Simulation summary

At the MACE-MPA-0 (machine-learned potential) level, Zn4HfSc3 in P4/mmm, no. 123 shows a volume of the conventional unit cell of 147.1 Å³ and a number of atoms in the cell of 8.

According to HSE, CuLiO in I4/mmm, no. 139 has a volume of the conventional unit cell (24 atoms) of 274.1 Å³ and a volume per atom of 11.42 Å³.

At the PET-OMAD-S (machine-learned potential) level, Rh2CuN2Cl2 in R3m, no. 160 shows a volume of the conventional unit cell (hexagonal axes) of 576.9 Å³, a number of formula units Z of 6 and a volume per atom of 13.74 Å³.

At the r2SCAN+U level, Fe3O10P2 in P2_1/c, no. 14 shows a volume of the conventional unit cell (Z = 2) of 344.1 Å³.

According to PBE+D3(BJ), Pt2HfSe5Te in Cm, no. 8 has a volume of the conventional unit cell of 409.3 Å³ and a number of atoms in the cell of 18.

According to r²SCAN, CdAg2GeTe3Se in Cm, no. 8 has a volume of the conventional unit cell of 491.0 Å³ and a number of formula units Z of 2.

According to r²SCAN, Sn4NiLa2 in Amm2, no. 38 has a volume of the conventional unit cell of 369.3 Å³ and a number of atoms in the cell of 14.

At the r²SCAN level, Au7Ag3K2 in Imm2, no. 44 shows a volume of the conventional unit cell of 512.4 Å³ and a number of formula units Z of 2.

At the GFN1-xTB (tight binding) level, GaIn2N3 in P-3m1, no. 164 shows a volume of the conventional unit cell of 78.45 Å³ and a number of atoms in the cell of 6.

According to HSE, Cs2ScBr5 in P4/mmm has a volume of the conventional unit cell (Z = 1) of 337.4 Å³.

At the GGA-PBE level, CaMgSi (calcium magnesium silicide) in Pnma, no. 62 shows a volume of the conventional unit cell of 275.2 Å³, a number of atoms in the cell of 12 and a volume per atom of 22.93 Å³.

At the SevenNet-0 (machine-learned potential) level, ordered Na0.8K0.2I in R-3m, no. 166 shows a volume of the conventional unit cell (hexagonal axes, 30 atoms) of 1104 Å³ and a volume per atom of 36.81 Å³.